First-principles data

We ran DFT-r2SCAN on Cu₂Ni₂Co [R3̄m] (elements: Co and Ni) and found that its energy cost of the most favourable interchange of one cobalt atom and one nickel atom is 0.06 eV.